Computed values

compound, symmetry, method, result
B2 Ir5 Mg2 Si1, P4/mbm, DFT-r2SCAN, energy above hull (E_hull) 0.0 meV/atom; atomisation energy per atom 6.26 eV atom⁻¹; density of states at the Fermi level 0.12 per eV per atom; Sommerfeld parameter γ from the bare DOS at EF 2.7 mJ/(mol K²); crystal density 13.95 g/cc; formation energy with SOC -0.628 eV atom⁻¹
Al3 Au1 Nb2, P63/mmc, DFT-r2SCAN, energy above hull (E_hull) 0.0 meV/atom; atomisation energy per atom 5.03 eV atom⁻¹; density of states at the Fermi level 0.28 per eV per atom; Sommerfeld parameter γ from the bare DOS at EF 3.96 mJ/(mol K²); crystal density 8.03 g/cc; formation energy with SOC -0.539 eV atom⁻¹
Ba1 Ge1 Rh1, P4/nmm, r²SCAN+rVV10, energy above hull (E_hull) 0.0 meV/atom; atomisation energy per atom 4.80 eV atom⁻¹; density of states at the Fermi level 0.43 per eV per atom; Sommerfeld parameter γ from the bare DOS at EF 3.06 mJ/(mol K²); crystal density 6.14 g/cc
Nb1 O4 Ti1, Cm, DFT-r2SCAN, energy above hull (E_hull) 22 meV/atom; atomisation energy per atom 6.79 eV atom⁻¹; density of states at the Fermi level 0.05 per eV per atom; Sommerfeld parameter γ from the bare DOS at EF 0.72 mJ/(mol K²); crystal density 5.07 g/cc
As3 C3 Ta2 Ti4, C2/c, DFT-r2SCAN, energy above hull (E_hull) 7 meV/atom; atomisation energy per atom 6.46 eV atom⁻¹; density of states at the Fermi level 0.35 per eV per atom; Sommerfeld parameter γ from the bare DOS at EF 9.8 mJ/(mol K²); crystal density 8.31 g/cc; formation energy with SOC -0.949 eV atom⁻¹
C3 Ga3 Mn2 Ti4, C2/c, DFT-r2SCAN, energy above hull (E_hull) 100 meV/atom; atomisation energy per atom 5.32 eV atom⁻¹; density of states at the Fermi level 0.40 per eV per atom; Sommerfeld parameter γ from the bare DOS at EF 11.3 mJ/(mol K²); crystal density 5.88 g/cc
Al1 La2 Pd2, C2/c, DFT-r2SCAN, energy above hull (E_hull) 16 meV/atom; atomisation energy per atom 4.76 eV atom⁻¹; density of states at the Fermi level 0.64 per eV per atom; Sommerfeld parameter γ from the bare DOS at EF 7.55 mJ/(mol K²); crystal density 7.40 g/cc
SrPd9Al2, I41/amd, DFT-r2SCAN, energy above hull (E_hull) 0.0 meV/atom; atomisation energy per atom 4.45 eV atom⁻¹; density of states at the Fermi level 0.38 per eV per atom; Sommerfeld parameter γ from the bare DOS at EF 10.8 mJ/(mol K²); crystal density 9.18 g/cc
Ag3 Ba2 In5, Ibam, DFT-r2SCAN, energy above hull (E_hull) 18 meV/atom; atomisation energy per atom 2.88 eV atom⁻¹; density of states at the Fermi level 0.50 per eV per atom; Sommerfeld parameter γ from the bare DOS at EF 11.7 mJ/(mol K²); crystal density 7.06 g/cc
Au3 Ba2 Ca1 Sn4, P-4m2, DFT-r2SCAN, energy above hull (E_hull) 107 meV/atom; atomisation energy per atom 3.59 eV atom⁻¹; density of states at the Fermi level 0.43 per eV per atom; Sommerfeld parameter γ from the bare DOS at EF 10.0 mJ/(mol K²); crystal density 8.13 g/cc; formation energy with SOC -0.654 eV atom⁻¹
Al4 Cu15 Si1, P4/mmm, DFT-r2SCAN, energy above hull (E_hull) 14 meV/atom; atomisation energy per atom 4.03 eV atom⁻¹; density of states at the Fermi level 0.26 per eV per atom; Sommerfeld parameter γ from the bare DOS at EF 12.4 mJ/(mol K²); crystal density 7.55 g/cc
Au1 Pt5, C2/m, DFT-r2SCAN, energy above hull (E_hull) 41 meV/atom; atomisation energy per atom 5.26 eV atom⁻¹; density of states at the Fermi level 1.42 per eV per atom; Sommerfeld parameter γ from the bare DOS at EF 20.16 mJ/(mol K²); crystal density 20.76 g/cc; formation energy with SOC 0.033 eV atom⁻¹
Al1 Mo1 Si1, P3212, DFT-r2SCAN, energy above hull (E_hull) 17 meV/atom; atomisation energy per atom 5.03 eV atom⁻¹; density of states at the Fermi level 0.54 per eV per atom; Sommerfeld parameter γ from the bare DOS at EF 3.84 mJ/(mol K²); crystal density 5.90 g/cc
Ag2 Al3 Y1, P6/mmm, DFT-r2SCAN, energy above hull (E_hull) 0.0 meV/atom; atomisation energy per atom 3.80 eV atom⁻¹; density of states at the Fermi level 0.24 per eV per atom; Sommerfeld parameter γ from the bare DOS at EF 3.36 mJ/(mol K²); crystal density 5.72 g/cc
Ca3 Pt8 Y1, R3m, DFT-r2SCAN, energy above hull (E_hull) 14 meV/atom; atomisation energy per atom 5.71 eV atom⁻¹; density of states at the Fermi level 0.87 per eV per atom; Sommerfeld parameter γ from the bare DOS at EF 24.7 mJ/(mol K²); crystal density 13.12 g/cc; formation energy with SOC -1.040 eV atom⁻¹
In2 Sr1 Zn2, I4/mmm, DFT-r2SCAN, energy above hull (E_hull) 24 meV/atom; atomisation energy per atom 2.30 eV atom⁻¹; density of states at the Fermi level 0.36 per eV per atom; Sommerfeld parameter γ from the bare DOS at EF 4.25 mJ/(mol K²); crystal density 6.31 g/cc
Ca1 Ni1 Pt1 Si2, I-4m2, DFT-r2SCAN, energy above hull (E_hull) 13 meV/atom; atomisation energy per atom 5.17 eV atom⁻¹; density of states at the Fermi level 0.54 per eV per atom; Sommerfeld parameter γ from the bare DOS at EF 6.35 mJ/(mol K²); crystal density 7.14 g/cc; formation energy with SOC -0.816 eV atom⁻¹
Ga1 Mg2 Sr1 Zn1, I4mm, DFT-r2SCAN, energy above hull (E_hull) 9 meV/atom; atomisation energy per atom 2.18 eV atom⁻¹; density of states at the Fermi level 0.63 per eV per atom; Sommerfeld parameter γ from the bare DOS at EF 7.45 mJ/(mol K²); crystal density 3.74 g/cc
Ga3 N3 Sc2 V4, C2/c, DFT-r2SCAN, energy above hull (E_hull) 25 meV/atom; atomisation energy per atom 5.24 eV atom⁻¹; density of states at the Fermi level 0.44 per eV per atom; Sommerfeld parameter γ from the bare DOS at EF 12.4 mJ/(mol K²); crystal density 5.93 g/cc
Cu1 Mn2 Sn2, Pmma, DFT-r2SCAN, energy above hull (E_hull) 76 meV/atom; atomisation energy per atom 3.37 eV atom⁻¹; density of states at the Fermi level 0.41 per eV per atom; Sommerfeld parameter γ from the bare DOS at EF 4.80 mJ/(mol K²); crystal density 7.71 g/cc; formation energy with SOC 0.004 eV atom⁻¹
Au5 Ge3 La2, Ibam, DFT-r2SCAN, energy above hull (E_hull) 6 meV/atom; atomisation energy per atom 4.30 eV atom⁻¹; density of states at the Fermi level 0.40 per eV per atom; Sommerfeld parameter γ from the bare DOS at EF 9.4 mJ/(mol K²); crystal density 11.55 g/cc; formation energy with SOC -0.664 eV atom⁻¹
Ag1 Br6 Hg1, P-1, r²SCAN+rVV10, energy above hull (E_hull) 110 meV/atom; atomisation energy per atom 1.81 eV atom⁻¹; density of states at the Fermi level 0.30 per eV per atom; Sommerfeld parameter γ from the bare DOS at EF 5.76 mJ/(mol K²); crystal density 5.17 g/cc; formation energy with SOC -0.209 eV atom⁻¹
Ni2 Rh5 V5, C2/m, DFT-r2SCAN, energy above hull (E_hull) 78 meV/atom; atomisation energy per atom 5.30 eV atom⁻¹; density of states at the Fermi level 0.55 per eV per atom; Sommerfeld parameter γ from the bare DOS at EF 15.5 mJ/(mol K²); crystal density 9.50 g/cc
WPd2Pt2, C2/m, DFT-r2SCAN, energy above hull (E_hull) 23 meV/atom; atomisation energy per atom 5.71 eV atom⁻¹; density of states at the Fermi level 0.70 per eV per atom; Sommerfeld parameter γ from the bare DOS at EF 8.20 mJ/(mol K²); crystal density 17.42 g/cc; formation energy with SOC -0.195 eV atom⁻¹
Cr6 P4 U1, P-6m2, DFT-r2SCAN, energy above hull (E_hull) 23 meV/atom; atomisation energy per atom 4.18 eV atom⁻¹; density of states at the Fermi level 0.40 per eV per atom; Sommerfeld parameter γ from the bare DOS at EF 10.4 mJ/(mol K²); crystal density 7.31 g/cc; formation energy with SOC -0.556 eV atom⁻¹
Al1 Co2 Ga1, P4/mmm, DFT-r2SCAN, energy above hull (E_hull) 0.0 meV/atom; atomisation energy per atom 4.34 eV atom⁻¹; density of states at the Fermi level 0.29 per eV per atom; Sommerfeld parameter γ from the bare DOS at EF 2.68 mJ/(mol K²); crystal density 7.75 g/cc
Co2 Ni1 Ta1, R-3m, DFT-r2SCAN, energy above hull (E_hull) 8 meV/atom; atomisation energy per atom 5.70 eV atom⁻¹; density of states at the Fermi level 0.46 per eV per atom; Sommerfeld parameter γ from the bare DOS at EF 4.36 mJ/(mol K²); crystal density 12.54 g/cc; formation energy with SOC -0.191 eV atom⁻¹
In4 Pt1 Rh1 Sr2, Amm2, DFT-r2SCAN, energy above hull (E_hull) 0.0 meV/atom; atomisation energy per atom 3.74 eV atom⁻¹; density of states at the Fermi level 0.42 per eV per atom; Sommerfeld parameter γ from the bare DOS at EF 8.00 mJ/(mol K²); crystal density 7.94 g/cc; formation energy with SOC -0.696 eV atom⁻¹
Ga1 In1 Ni4 Zr2, P-3m1, DFT-r2SCAN, energy above hull (E_hull) 27 meV/atom; atomisation energy per atom 4.90 eV atom⁻¹; density of states at the Fermi level 0.61 per eV per atom; Sommerfeld parameter γ from the bare DOS at EF 11.60 mJ/(mol K²); crystal density 8.24 g/cc
Mo5 Rh6 W1, Cmmm, DFT-r2SCAN, energy above hull (E_hull) 16 meV/atom; atomisation energy per atom 5.91 eV atom⁻¹; density of states at the Fermi level 0.47 per eV per atom; Sommerfeld parameter γ from the bare DOS at EF 13.4 mJ/(mol K²); crystal density 12.22 g/cc; formation energy with SOC -0.175 eV atom⁻¹
La6PtP2S3, C2/m, r²SCAN+rVV10, energy above hull (E_hull) 51 meV/atom; atomisation energy per atom 6.02 eV atom⁻¹; density of states at the Fermi level 0.56 per eV per atom; Sommerfeld parameter γ from the bare DOS at EF 15.8 mJ/(mol K²); crystal density 6.20 g/cc; formation energy with SOC -2.030 eV atom⁻¹
La1 Si1 Zn1, Pmmm, DFT-r2SCAN, energy above hull (E_hull) 22 meV/atom; atomisation energy per atom 4.06 eV atom⁻¹; density of states at the Fermi level 0.58 per eV per atom; Sommerfeld parameter γ from the bare DOS at EF 4.08 mJ/(mol K²); crystal density 5.73 g/cc